crystal & space group & case & theory & median phonon mean free path for heat conduction [nm] & median speed of heat-carrying phonons [km s⁻¹] & thermal-conductivity-weighted median phonon lifetime [ps] \\
\hline
dichromium nitride & P-31m, trigonal & at 600 kelvin & r2SCAN & 28 & 3.9 & 7.4 \\
Sr3NF3 & Pm-3m & at 300 K & r2SCAN & 24 & 2.7 & 8.9 \\
GaAlTe2 & P-6m2, hexagonal & at 600 kelvin & r2SCAN+rVV10 & 45 & 1.8 & 21 \\
manganese gallate & I-4, tetragonal & at 600 kelvin & r2SCAN+U & 30 & 2.9 & 9.1 \\
HgCd2S3 & Cmc21, orthorhombic & at 300 kelvin & r2SCAN+rVV10 & 11 & 1.4 & 10 \\
lanthanum chromium borate & R32, rhombohedral & at 300 kelvin & r2SCAN+U & 22 & 3.1 & 7.8 \\
theta-tantalum nitride & P-6m2, hexagonal & at 300 kelvin & r2SCAN & 1100 & 2.7 & 210 \\
BaMnSiSe4 & P21/m & at 300 K & r2SCAN+rVV10 & 9.2 & 1.8 & 4.4 \\
NbP2S6 & P1, triclinic & at 300 kelvin & r2SCAN+rVV10 & 45 & 2.6 & 15 \\
Nb5N6 & P63/mcm, hexagonal & at 600 kelvin & r2SCAN & 13 & 3.4 & 4.7 \\
Sc2CrTeO8 & Cmmm, orthorhombic & at 300 kelvin & r2SCAN & 51 & 4.1 & 11 \\
PrTbYb2S6 & P21/m & at 600 K & r2SCAN+rVV10 & 24 & 2.1 & 9.3 \\